Computed values

| compound | symmetry | case | measured | functional | remark | result |
|---|---|---|---|---|---|---|
| Ti-Rh compound Ti2Rh | I4/mcm, tetragonal | - | - | r²SCAN | - | largest atomic moment 0.81 μB; magnetisation 0.00 T; size of the spin polarisation at Fermi level 0.0 %; lead of parallel spins over the best other order -57 meV per magnetic atom |
| Ca-Ni compound Ca2Ni17 | R-3m, rhombohedral | transition: Curie | - | PBE force theorem | - | Curie-Weiss temperature by the force theorem 308 K; magnon bandwidth by the force theorem 400 meV; spin-wave stiffness by the force theorem 582 meV Å² |
| M'-type GdTaO4 | - | - | - | r2SCAN+rVV10 | - | bulk modulus 165 GPa |
| RbPrO2 | R-3m | - | - | HSE06 | 4f levels left out | calculated band gap 4.8 eV |
| Sr2TaMoO6 | P21/c | - | - | r2SCAN+U | - | largest atomic moment 1.67 μB; magnetisation 0.00 T; lead of parallel spins over the best other order -36 meV per magnetic atom |
| NaO2 (sodium oxide) | Immm, orthorhombic | - | NaO2 (Fm-3m): formation enthalpy -259 kJ/mol (298 K) | r²SCAN | - | formation energy -0.8 eV per atom |
| ScAl3O6 (scandium aluminum oxide) | Pm, monoclinic | same cell size and shape as GaAl3O6 | - | mBJ | - | calculated band gap 5.3 eV |
| KMn(SeO4)2 | P-1, triclinic | - | - | r²SCAN | - | spin polarisation of a current along its best direction 0.0 %; largest altermagnetic splitting 0.00 eV; mean altermagnetic splitting 0.000 eV |
| Mg2AgZn | Fm-3m | - | - | PET-OMat-S (machine-learned potential) | - | formation energy -0.2 eV per atom |
| niobium-doped MoSe2 containing 10 mol% WSe2, with a dopant concentration of 10^20.65 cm⁻³, grown at 1100 °C and anion share 0.75 | - | - | - | VASP (PBEsol with hybrid band edges) | - | log10 of the holes per cm³ 20.65; acceptor level 0.146 eV; log10 of the solubility per cm³ 20.77; supersaturation -0.0809 eV |
| RbSn2Ta3O10 (rubidium tin tantalum oxide) | Amm2, orthorhombic | - | - | r²SCAN | - | density 7.11 g/cm³; cohesive energy 6.26 eV/atom |
| CsEu2Br4Cl | I4/mcm, tetragonal | - | - | r2SCAN+rVV10 | the magnetic order is undecided | net magnetic moment 1.8 μB per atom |
| Y-Pt compound YPt5 | P6/mmm, hexagonal | - | - | PET-OMAD-S (machine-learned potential) | - | formation energy -0.7 eV per atom |
| MoAlB3 | Cmcm | - | - | r²SCAN | - | width of the hyperbolic range of photon energy 0.00 eV; chroma C* 8; lightness L* 80; redness a* 0.00; yellowness b* 8; least plasma energy over polarisations 2.98 eV |
| Mg-Tl compound Mg2Tl | P-62m, hexagonal | - | - | PBEsol with the coupling to phonons | - | Sommerfeld coefficient γ 4.01 mJ/(mol K²) |
| Zn3AsBr3 | Pm, monoclinic | - | - | r2SCAN+rVV10 | - | net magnetic moment 0.0 μB per atom |